First-principles data

| Crystal | Space group | Case | Method | Remark | Result |
|---|---|---|---|---|---|
| I4/mmm MoSi2(001) on Pm-3m LiTl(100) | - | - | r2SCAN+rVV10 | - | W_sep 1.65 J m-2; shortest interatomic distance across the interface 2.42 angstrom; ΔΦ (MoSi2 relative to LiTl) 1.85 eV |
| tetragonal Y3Ru2Ni | P4/mmm | - | PBEsol+DMFT | - | maximum dynamically screened moment of a d shell in the paramagnetic state 0.046 Bohr magnetons; largest instantaneous d-shell moment m_inst 1.440 Bohr magnetons; quasiparticle mass renormalisation 1.121 |
| A-site-ordered perovskite HoCu3Fe4O12 | Im-3 | - | r2SCAN+U | - | incompressibility 212 GPa |
| tetragonal inverse spinel Zn2GeO4 | - | - | DFT (r2SCAN) | - | lattice vibrational free energy at 50 K 68 meV per atom; lattice vibrational free energy at 100 K 67 meV per atom; lattice vibrational free energy at 200 K 59 meV per atom; lattice vibrational free energy at 298 K 44 meV per atom; lattice vibrational free energy at 600 K -38 meV per atom; lattice vibrational free energy at 1000 K -202 meV per atom |
| (010) orthorhombic SrCaGa2 surface | Amm2 | 8.2 Å film | DFT (PBEsol) | - | surface energy per unit area 0.7 J m-2 |
| MgZn2MnS4 | I-42m | - | r2SCAN + SOC | - | magnetocrystalline anisotropy coefficient 0.025 MJ/m³; MCA energy 0.026 meV per magnetic atom |
| hexagonal Ti5MoN6 | P-62m | on the lattice of W5MoN6 | BEEF-vdW | - | density of states N(E) averaged over approximately EF ± 0.4 eV 0.452 states/eV per atom; spin polarization ratio near the Fermi energy 5.21 %; largest single-site spin moment (m_max) 0.684 Bohr magnetons |
| monoclinic Zn8(NH2)3(OH)2F11 | Pm | - | hybrid DFT (HSE06) | - | calculated Eg 4.8 eV |
| trigonal Ba3Ga2Ge4O14 | P321 | - | hybrid DFT (HSE06) | - | calculated Eg 4.3 eV |
| monoclinic In3YSb2Te6 | Cm | - | hybrid DFT (HSE06) | - | softest optical mode frequency at q = 0 (negative if unstable) 39.84 1/cm |
| monoclinic Mg2PtGe2 | C2/m | - | DFT (r2SCAN) | metallic, and in good metals electrons carry most of the heat | ratio of bulk to shear moduli (K/G) 3.19; longitudinal acoustic velocity 4.23 km s⁻¹; transverse wave speed cT 1.99 km s⁻¹; average elastic wave velocity vm 2.24 km s⁻¹; Debye temperature (ΘD) 254 K; κph,min 0.66 W/(m·K) |
| cubic Fe7InN2 | Fm-3m | - | DFT (r2SCAN) | - | shear modulus G 75.7 GPa; Young's modulus (Y) 201 GPa; Poisson ratio 0.33; D_calc 7.78 g/cm^3; hydrostatic bulk modulus 194 GPa; elastic anisotropy index Aᵁ 0.11 |
| orthorhombic MgCd2Te3 | Imm2 | - | r2SCAN+rVV10 | - | lattice thermal conductivity κa at room temperature from r2SCAN BTE calculations 4.59 W/(m·K); component of the lattice thermal conductivity tensor along b at room temperature (DFT-r2SCAN, BTE) 3.83 W/(m·K); c-axis lattice thermal conductivity at room temperature from the Boltzmann transport equation with r2SCAN 4.17 W/(m·K); phonon mean-free-path at a normalised accumulated thermal conductivity of 0.5 at room temperature (Peierls–Boltzmann equation, r²SCAN) 156.3 nm; directionally averaged lattice thermal conductivity κl at room temperature for a monoisotopic composition (Peierls–Boltzmann equation, r2SCAN) 4.25 W/(m·K); four-phonon scattering fraction for heat-carrying modes at room temperature from the Boltzmann transport equation with r2SCAN 27.2 % |
| CdAl4Sb4S | R3m | Mg on Al's site, site 3a at 0 0 0.39, in the growth that favours it most | r2SCAN+rVV10 with HSE06 band edges | further charges may be stable | energy of defect formation with the Fermi level at the gap centre 1.31 eV |
| cubic CaLaAgCu | F-43m | - | DFT (LDA) | - | heat of formation -0.2 eV/atom |
| Fm-3m PbS(100) on Fm-3m MgS(100) | - | - | r2SCAN+rVV10 | - | W_sep 0.401 J m-2; shortest interatomic distance across the interface 2.74 angstrom; dipole-induced potential shift at the interface -0.242 eV |
| monoclinic AgAuAs2Te2 | Cc | temperature: 300 | r2SCAN+rVV10 | - | c-axis lattice thermal conductivity at room temperature from the Boltzmann transport equation with r2SCAN 1.97 W/(m·K) |
| monoclinic Y6BiSb2Se3 | C2/m | - | r2SCAN+rVV10 | - | D(EF) with spin-orbit interaction 0.39 per eV per atom |
| cubic Mo6RuGa | Pm-3 | 99Ru Mössbauer spectrum | DFT (r2SCAN) | - | isomer shift at Ru nuclei with respect to a metallic Ru absorber 0.15 mm/s; Mössbauer quadrupole coupling of ruthenium 0.00 mm/s |
| largely disordered Sr3Ir on amorphous Al2O3 with 2 O/nm² between them | - | - | DFT (r2SCAN) | a learned potential made the glass | vacuum WF of the gate electrode with the dielectric removed 2.712 eV; unrelaxed work of separation 2.973 J m-2 |
| a-ZTO (Sn:Zn = 58:42) | - | - | r2SCAN+rVV10 | a learned potential made the glass | harmonic vibrational heat capacity per unit mass at 100 K 0.179 J g⁻¹ K⁻¹; harmonic vibrational heat capacity per unit mass at 150 K 0.262 J g⁻¹ K⁻¹; harmonic vibrational heat capacity per unit mass at 200 K 0.326 J g⁻¹ K⁻¹; harmonic vibrational heat capacity per unit mass at 250 K 0.373 J g⁻¹ K⁻¹; harmonic vibrational heat capacity per unit mass at room temperature 0.408 J g⁻¹ K⁻¹; harmonic vibrational heat capacity per unit mass at 400 K 0.452 J g⁻¹ K⁻¹ |
| iron-cobalt-tantalum metallic glass (51 at.% Fe, 35 at.% Co and 14 at.% Ta) | - | - | DFT (r2SCAN) | a learned potential made the glass; some cells are partly ordered | harmonic vibrational heat capacity per unit mass at 100 K 0.191 J g⁻¹ K⁻¹; harmonic vibrational heat capacity per unit mass at 150 K 0.252 J g⁻¹ K⁻¹; harmonic vibrational heat capacity per unit mass at 200 K 0.283 J g⁻¹ K⁻¹; harmonic vibrational heat capacity per unit mass at 250 K 0.299 J g⁻¹ K⁻¹; harmonic vibrational heat capacity per unit mass at room temperature 0.309 J g⁻¹ K⁻¹; harmonic vibrational heat capacity per unit mass at 400 K 0.319 J g⁻¹ K⁻¹ |
| rhombohedral MgS2 | R-3m | - | DFT (r2SCAN) | - | D_calc 2.385 g/cm^3; nearest-neighbor distance averaged over all atoms 2.257 angstrom; average S nearest-neighbor distance 2.089 angstrom |
| EuMnOSe | Cmc21 | - | DFT (r2SCAN) | - | heat of formation -2.1 eV/atom |
| orthorhombic RbLiThTe3 | Cmcm | - | r2SCAN+rVV10 | - | volume 35 Å³/atom |
| Ga4GeS7 | Pc | - | DFT (r2SCAN) | - | average longitudinal optical (LO) phonon energy 26 meV |
| orthorhombic Re2O3(PO4)2 | Pnma | - | DFT (r2SCAN) | - | E_hull 0.0 meV per atom; cohesive energy 5.52 eV/atom; D_calc 5.25 g/cm^3; DFT+SOC formation energy -1.969 eV/atom |
| cubic Np3As4 | I-43d | - | DFT (r2SCAN) | - | average volume of neptunium atoms by Bader partitioning 20.8 Å³; average volume of arsenic atoms by Bader partitioning 25.2 Å³ |
| orthorhombic Na3Ba2EuBiSb2 | Amm2 | - | r2SCAN+rVV10 | - | magnitude of the Eu quadrupole coupling constant 228 MHz; highest pure quadrupole resonance frequency of europium 68.4 MHz; zz component of the Bi electric-field-gradient tensor in its principal axis system -10.6 ×10²¹ V/m²; electric field gradient asymmetry η at the bismuth nucleus 0.19; magnitude of the Bi quadrupole coupling constant 108 MHz; highest pure quadrupole resonance frequency of bismuth 18.0 MHz |
| tetragonal Ca4PbO5 | I4 | - | hybrid DFT (HSE06) | - | calculated Eg 3.6 eV |
| monoclinic CaSn5Cl12 | C2/m | 119Sn Mössbauer spectrum | r2SCAN+rVV10 | - | average isomer shift relative to CaSnO3 or SnO2 4.41 mm/s |
| monoclinic Li4Ni3Mn(PO4)4 | Pm | - | hybrid DFT (HSE06) | - | calculated Eg 4.3 eV |